## ordered InSe0.5S0.5 (P-6m2), under biaxial strain of +1% in the (0001) plane
r2SCAN+D4 results
mean electron mass: 0.14 m_e

## In3Al4Sb7 (R3m)
HISS+SOC results
remark: doubtful
mean electron mass: 0.21 m_e

## C24H20BrNO3 (P1)
r2SCAN+rVV10 results
mean electron mass: 4.80 m_e

## TlHPO3 (P21/c)
r²SCAN results
mean electron mass: 0.82 m_e